Computed values

O12 P4 Rb1 Sm1 (space group C2/c), at T = 600 K by r²SCAN => lattice thermal conductivity within one 100 nm grain (a) 1.0 W/(m K), lattice thermal conductivity within one 100 nm grain (b) 0.97 W/(m K), lattice thermal conductivity within one 100 nm grain (c) 0.87 W/(m K)
Al2 Ca2 O5 (space group Fmmm), at T = 600 K by r²SCAN => lattice thermal conductivity within one 100 nm grain (a) 3.0 W/(m K), lattice thermal conductivity within one 100 nm grain (b) 2.5 W/(m K), lattice thermal conductivity within one 100 nm grain (c) 2.9 W/(m K)
Bi1 O6 Sc1 Te1 (space group P-31c), at T = 600 K by r²SCAN => lattice thermal conductivity within one 100 nm grain (a) 1.9 W/(m K), lattice thermal conductivity within one 100 nm grain (b) 1.9 W/(m K), lattice thermal conductivity within one 100 nm grain (c) 1.7 W/(m K)
Ba7 O21 Ta4 Ti2 (space group R-3m), at T = 600 K by r²SCAN => lattice thermal conductivity within one 100 nm grain (a) 2.0 W/(m K), lattice thermal conductivity within one 100 nm grain (b) 2.0 W/(m K), lattice thermal conductivity within one 100 nm grain (c) 1.4 W/(m K)
Cr3 O8 Sr2 (space group P-1), at T = 600 K by r2SCAN+U => lattice thermal conductivity within one 100 nm grain (a) 3.4 W/(m K), lattice thermal conductivity within one 100 nm grain (b) 3.0 W/(m K), lattice thermal conductivity within one 100 nm grain (c) 2.5 W/(m K)
Ca2Mg(BO3)2 (space group C2/m), at 300 K by r²SCAN => lattice thermal conductivity within one 100 nm grain (a) 3.4 W/(m K), lattice thermal conductivity within one 100 nm grain (b) 3.7 W/(m K), lattice thermal conductivity within one 100 nm grain (c) 3.0 W/(m K)
Cu1 In5 Se8 (space group P-42m), at T = 300 K by r2SCAN+rVV10 => lattice thermal conductivity within one 100 nm grain (a) 2.2 W/(m K), lattice thermal conductivity within one 100 nm grain (b) 2.2 W/(m K), lattice thermal conductivity within one 100 nm grain (c) 1.6 W/(m K)
MoBr3 (space group P63/mcm), at 300 K by r2SCAN+U+rVV10 => lattice thermal conductivity within one 100 nm grain (a) 0.49 W/(m K), lattice thermal conductivity within one 100 nm grain (b) 0.49 W/(m K), lattice thermal conductivity within one 100 nm grain (c) 8.3 W/(m K)
InAl3(BO3)4 (space group R32), at 600 K by r²SCAN => lattice thermal conductivity within one 100 nm grain (a) 4.4 W/(m K), lattice thermal conductivity within one 100 nm grain (b) 4.4 W/(m K), lattice thermal conductivity within one 100 nm grain (c) 4.6 W/(m K)
perovskite HoGaO3, at T = 300 K by r²SCAN => lattice thermal conductivity within one 100 nm grain (a) 4.3 W/(m K), lattice thermal conductivity within one 100 nm grain (b) 4.7 W/(m K), lattice thermal conductivity within one 100 nm grain (c) 4.4 W/(m K)
B1 Ca2 F1 N2 (space group Pnma), at T = 600 K by r²SCAN => lattice thermal conductivity within one 100 nm grain (a) 1.9 W/(m K), lattice thermal conductivity within one 100 nm grain (b) 3.0 W/(m K), lattice thermal conductivity within one 100 nm grain (c) 1.4 W/(m K)
Co1 S1 Sb1 (space group Pbca), at T = 300 K by r²SCAN => lattice thermal conductivity within one 100 nm grain (a) 7.8 W/(m K), lattice thermal conductivity within one 100 nm grain (b) 8.8 W/(m K), lattice thermal conductivity within one 100 nm grain (c) 5.7 W/(m K)
Mg1 O8 P2 Sr1 V1 (space group P-1), at T = 300 K by r2SCAN+U => lattice thermal conductivity within one 100 nm grain (a) 2.5 W/(m K), lattice thermal conductivity within one 100 nm grain (b) 1.8 W/(m K), lattice thermal conductivity within one 100 nm grain (c) 1.9 W/(m K)
Mg2 Se1 Te1 (space group Cm), at T = 300 K by r2SCAN+rVV10 => lattice thermal conductivity within one 100 nm grain (a) 4.0 W/(m K), lattice thermal conductivity within one 100 nm grain (b) 5.9 W/(m K), lattice thermal conductivity within one 100 nm grain (c) 4.4 W/(m K)
MnZrO3 (space group R3c), at 600 K by r2SCAN+U => lattice thermal conductivity within one 100 nm grain (a) 2.8 W/(m K), lattice thermal conductivity within one 100 nm grain (b) 2.8 W/(m K), lattice thermal conductivity within one 100 nm grain (c) 2.9 W/(m K)
6R-PbI2, at T = 300 K by r2SCAN+rVV10 => lattice thermal conductivity within one 100 nm grain (a) 0.79 W/(m K), lattice thermal conductivity within one 100 nm grain (b) 0.79 W/(m K), lattice thermal conductivity within one 100 nm grain (c) 0.36 W/(m K)
Ba5Sb3F (space group I4/mcm), at 300 K by r2SCAN+rVV10 => lattice thermal conductivity within one 100 nm grain (a) 0.46 W/(m K), lattice thermal conductivity within one 100 nm grain (b) 0.46 W/(m K), lattice thermal conductivity within one 100 nm grain (c) 0.40 W/(m K)
Be1 C1 N2 (space group I-4m2), at T = 600 K by r²SCAN => lattice thermal conductivity within one 100 nm grain (a) 19 W/(m K), lattice thermal conductivity within one 100 nm grain (b) 19 W/(m K), lattice thermal conductivity within one 100 nm grain (c) 16 W/(m K)
Ba3Te2Se (space group P-3m1), at 600 K by r2SCAN+rVV10 => lattice thermal conductivity within one 100 nm grain (a) 1.9 W/(m K), lattice thermal conductivity within one 100 nm grain (b) 1.9 W/(m K), lattice thermal conductivity within one 100 nm grain (c) 2.0 W/(m K)
Cd1 Mg1 Te2 (space group Pm), at T = 300 K by r2SCAN+rVV10 => lattice thermal conductivity within one 100 nm grain (a) 0.83 W/(m K), lattice thermal conductivity within one 100 nm grain (b) 2.3 W/(m K), lattice thermal conductivity within one 100 nm grain (c) 0.85 W/(m K)
O9 P2 Sn1 Sr2 (space group C2/c), at T = 300 K by r²SCAN => lattice thermal conductivity within one 100 nm grain (a) 1.8 W/(m K), lattice thermal conductivity within one 100 nm grain (b) 1.3 W/(m K), lattice thermal conductivity within one 100 nm grain (c) 1.6 W/(m K)
NaAlTe2 (space group I4/mcm), at 300 K by r2SCAN+rVV10 => lattice thermal conductivity within one 100 nm grain (a) 0.49 W/(m K), lattice thermal conductivity within one 100 nm grain (b) 0.49 W/(m K), lattice thermal conductivity within one 100 nm grain (c) 1.7 W/(m K)
Na1 Nb1 S1 Se1 (space group P63mc), at T = 300 K by r²SCAN => lattice thermal conductivity within one 100 nm grain (a) 9.1 W/(m K), lattice thermal conductivity within one 100 nm grain (b) 9.1 W/(m K), lattice thermal conductivity within one 100 nm grain (c) 2.2 W/(m K)
BaCa2Te3 (space group P-3m1), at 300 K by r2SCAN+rVV10 => lattice thermal conductivity within one 100 nm grain (a) 3.0 W/(m K), lattice thermal conductivity within one 100 nm grain (b) 3.0 W/(m K), lattice thermal conductivity within one 100 nm grain (c) 2.9 W/(m K)